{"compound": "AlB7N4P4", "space_group": "Pmm2", "method": "PBE+D3(BJ)", "volume of the conventional unit cell (Z = 1) [Å³]": 195.9}
{"compound": "Co4Cu2NiRh", "space_group": "P4/mmm", "method": "r2SCAN", "volume of the conventional unit cell [Å³]": 91.86, "number of atoms in the cell": 8}
{"compound": "BiP6Sb7Se2", "space_group": "Cm", "method": "r2SCAN", "remark": "doubtful: it relaxed to a cell whose proportions differ from the given one's by over 8%", "cell volume V (32 atoms) [Å³]": 816.6}
{"compound": "CdCu2Mg2PtY3", "space_group": "Amm2", "method": "PBEsol", "unit cell volume [Å³]": 372.7, "number of formula units Z": 2, "volume per atom [Å³]": 20.71}
{"compound": "MgTaOs2", "space_group": "P4/mmm", "method": "vdW-DF", "volume of the conventional unit cell (Z = 1) [Å³]": 65.05}
{"compound": "CsF6Ni2", "space_group": "Fd-3m", "method": "r2SCAN", "volume of the conventional unit cell [Å³]": 1035, "number of formula units Z": 8}
{"compound": "ClH3Li4O3", "space_group": "P21/m", "method": "r2SCAN", "volume of the conventional unit cell (22 atoms) [Å³]": 242.0}
{"compound": "Ca7CdO48Te8Ti8", "space_group": "P312", "method": "r2SCANh", "unit cell volume (72 atoms) [Å³]": 911.5}
{"compound": "GaAlO3", "space_group": "R3m", "method": "rev-vdW-DF2", "volume of the conventional unit cell (hexagonal axes) [Å³]": 155.0, "number of formula units Z": 3}
{"compound": "Pb2SnTiO6", "space_group": "P4mm", "method": "SevenNet-0 (machine-learned potential)", "cell volume (10 atoms) [Å³]": 149.2}
{"compound": "InRu3Ta8", "space_group": "P4/mmm", "method": "HSE06", "unit-cell volume [Å³]": 205.6, "number of formula units Z": 1, "volume per atom [Å³]": 17.13}
{"compound": "CdSb-type zinc monoantimonide", "method": "PBEsol", "unit cell volume (16 atoms) [Å³]": 380.2}
{"compound": "CNNb2", "space_group": "P-3m1", "method": "rSCAN", "unit cell volume (12 atoms) [Å³]": 130.6}
{"compound": "warwickite BMgO4Sc", "method": "r2SCAN", "cell volume V [Å³]": 285.9, "number of atoms in the cell": 28}
{"compound": "S6Sn2Ti", "space_group": "P-31m", "method": "optPBE-vdW", "unit cell volume [Å³]": 208.8, "number of atoms in the cell": 9, "volume per atom [Å³]": 23.20}
{"compound": "CoRhAl2", "space_group": "P4/mmm", "method": "PBEsol", "unit-cell volume (Z = 1) [Å³]": 48.92}
{"compound": "Hf3InV2", "space_group": "Cmmm", "method": "HSE06", "cell volume V [Å³]": 238.8, "number of formula units Z": 2}
{"compound": "Ti3NiN", "space_group": "Cmcm", "method": "r2SCAN", "unit-cell volume (20 atoms) [Å³]": 253.4}
{"compound": "Al2GaLa3Y3Zn3", "space_group": "Imm2", "method": "PBEsol", "cell volume V [Å³]": 578.8, "number of formula units Z": 2}
{"compound": "Hg6S4SeTe", "space_group": "P3m1", "method": "Stillinger-Weber (force field)", "conventional cell volume (Z = 1) [Å³]": 321.7}
{"compound": "HfNiSi2", "space_group": "Cmcm", "method": "HSE06", "volume of the conventional unit cell (Z = 4) [Å³]": 227.6}
{"compound": "Nb3Au", "space_group": "Pm-3n", "method": "PBE0", "unit-cell volume [Å³]": 141.1, "number of atoms in the cell": 8}
{"compound": "V4Pd", "space_group": "Fmmm", "method": "PBEsol", "unit cell volume [Å³]": 266.0, "number of formula units Z": 4, "volume per atom [Å³]": 13.30}
{"compound": "NaCaSb", "space_group": "F-43m", "method": "r2SCAN+rVV10", "unit cell volume [Å³]": 394.2, "number of atoms in the cell": 12}
{"compound": "Au15Ca2Sb2", "space_group": "R-3m", "method": "r2SCAN", "volume of the conventional unit cell (hexagonal axes, Z = 3) [Å³]": 1159, "volume per atom [Å³]": 20.34}
{"compound": "Mo10TaTi", "space_group": "I4/mmm", "method": "PBE", "unit cell volume (24 atoms) [Å³]": 383.7, "volume per atom [Å³]": 15.99}
{"compound": "N2O2Te3", "space_group": "C2/c", "method": "r2SCAN+D3(BJ)", "unit cell volume (28 atoms) [Å³]": 493.2}
{"compound": "La2O5Zr", "space_group": "P21/m", "method": "PBE", "unit cell volume (Z = 2) [Å³]": 266.1, "volume per atom [Å³]": 16.63}
{"compound": "AlRuZr", "space_group": "Cmcm", "method": "PET-MAD-S 1.6 (machine-learned potential)", "unit cell volume (Z = 4) [Å³]": 206.1}
{"compound": "HfN3TaTi", "space_group": "P3m1", "method": "PBE", "cell volume (6 atoms) [Å³]": 64.25}
{"compound": "AlGa3In2P6", "space_group": "Cm", "method": "GFN1-xTB (tight binding)", "unit cell volume (Z = 2) [Å³]": 557.5}
{"compound": "PZT 50/50", "space_group": "P4mm", "method": "PBE", "volume of the unit cell [Å³]": 143.3, "number of atoms in the cell": 10, "volume per atom [Å³]": 14.33}